Simulation summary

At the r2SCAN level, Ra2AgO3 (space group Immm) shows a closest Ag–O contact distance of 2.13 Å and a closest Ra–O contact distance of 2.75 Å.
At the r2SCAN+rVV10 level, BiCuSe3 (space group C2/m) shows a shortest Se–Se bond length of 2.36 Å, a closest Cu–Se contact distance of 2.37 Å and a closest Bi–Se contact distance of 2.83 Å.
At the r2SCAN level, Zn2Ga (space group Fd-3m) shows a shortest Zn–Zn bond length of 2.57 Å and a closest Zn–Ga contact distance of 3.01 Å.
According to r2SCAN, WNiPt (space group Imm2) has a closest W–Pt contact distance of 2.62 Å and a closest W–Ni contact distance of 2.65 Å.
According to r2SCAN, Sc2MnSi (space group Amm2) has a closest Mn–Si contact distance of 2.51 Å, a closest Sc–Si contact distance of 2.82 Å and a closest Sc–Mn contact distance of 2.83 Å.
According to r2SCAN+U, Ca2CoReO6 (space group P21/c) has a closest Re–O contact distance of 1.88 Å, a closest Co–O contact distance of 2.05 Å and a closest Ca–O contact distance of 2.31 Å.
According to r2SCAN+rVV10, Cs3AcPu2Te6 (space group C2/m) has a closest Pu–Te contact distance of 3.18 Å, a closest Ac–Te contact distance of 3.31 Å and a closest Cs–Te contact distance of 3.75 Å.
According to r2SCAN+rVV10, C35H24Cu2N2O14 (space group P-1) has a closest H–C contact distance of 1.08 Å, a closest C–O contact distance of 1.16 Å, a closest N–C contact distance of 1.33 Å, a shortest C–C bond length of 1.39 Å and a closest Cu–O contact distance of 1.96 Å.